First-principles data

PMCA copper zinc tin sulphide, (001) plane strained biaxially by -3.6% | PET-OMAD-S (machine-learned potential) | lowest ω_opt(Γ) (< 0 if imaginary) 65.64 cm⁻¹
Pb4GeSn3 (space group Cmm2) | r2SCAN | lowest ω_opt(Γ) (< 0 if imaginary) 13.60 cm⁻¹
Fe7Ni (space group Im-3m) | SevenNet-0 (machine-learned potential) | lowest ω_opt(Γ) (< 0 if imaginary) 65.37 cm⁻¹
chalcopyrite cadmium germanium diphosphide, uniaxial strain ε = -1% along [001] | PBEsol | lowest ω_opt(Γ) (< 0 if imaginary) 59.59 cm⁻¹
Hf3S2Se3Te (space group P3m1) | HSE06+D3(BJ) | lowest ω_opt(Γ) (< 0 if imaginary) 23.07 cm⁻¹
Hg6S2SeTe3 (space group P3m1) | PET-OMat-S (machine-learned potential) | lowest ω_opt(Γ) (< 0 if imaginary) 12.95 cm⁻¹
ZnAsSe (space group P-3m1) | PBEsol | lowest ω_opt(Γ) (< 0 if imaginary) 27.64 cm⁻¹
CsRbCd2P2 (space group P4mm), (001) plane strained biaxially by +0.8% | PBEsol0+SOC | lowest ω_opt(Γ) (< 0 if imaginary) 63.50 cm⁻¹
Sc2NbSiO7 (space group Cm) | PET-OMat-S (machine-learned potential) | lowest ω_opt(Γ) (< 0 if imaginary) 88.45 cm⁻¹
Ta2O5 (ditantalum pentoxide) (space group C2/m), (100) plane strained biaxially by -1% | r2SCAN | lowest ω_opt(Γ) (< 0 if imaginary) 85.34 cm⁻¹ | mean clamped-ion dielectric constant 3.562 | static refractive index n(0) averaged over directions 1.887; vs experiment: unstrained Ta2O5 (phase not stated): electronic permittivity = 4.84 (refractive index squared), refractive index = 2.27 (at 488 nm)
HfAuCu4 (space group F-43m), (001) plane strained biaxially by +2% | PBEsol | lowest ω_opt(Γ) (< 0 if imaginary) 92.14 cm⁻¹
Ge8SSe3Te4 (space group R-3m) | PET-MAD-S 1.6 (machine-learned potential) | lowest ω_opt(Γ) (< 0 if imaginary) -140.2 cm⁻¹
Ga3B4Sb7 (space group R3m) | PET-OMat-S (machine-learned potential) (remark: metallic, and in good metals electrons carry most of the heat; the lattice part leaves out scattering by electrons, so may be too high) | lowest ω_opt(Γ) (< 0 if imaginary) 25.44 cm⁻¹ | Tr(κL)/3 at room temperature 8.222 W/(m·K) | lattice thermal conductivity κ⊥ (normal to c) at room temperature 10.68 W/(m·K) | c-axis lattice thermal conductivity at room temperature 3.308 W/(m·K) | directionally averaged lattice thermal conductivity at room temperature without isotope scattering 8.532 W/(m·K)
stannite Cu2HgSnSe4, uniaxial strain ε = +1.5% along [110] | LDA | lowest ω_opt(Γ) (< 0 if imaginary) 37.92 cm⁻¹
Hg6S5Se (space group C222) | PBEsol | lowest ω_opt(Γ) (< 0 if imaginary) 21.60 cm⁻¹ | Tr(κL)/3 at room temperature 1.018 W/(m·K) | directionally averaged lattice thermal conductivity at room temperature without isotope scattering 1.020 W/(m·K)
MgHgZn3S5 (space group R3m) | PET-MAD-S 1.6 (machine-learned potential) | lowest ω_opt(Γ) (< 0 if imaginary) 26.28 cm⁻¹ | Tr(κL)/3 at room temperature 3.049 W/(m·K) | lattice thermal conductivity κ⊥ (normal to c) at room temperature 4.025 W/(m·K) | c-axis lattice thermal conductivity at room temperature 1.097 W/(m·K) | directionally averaged lattice thermal conductivity at room temperature without isotope scattering 3.178 W/(m·K)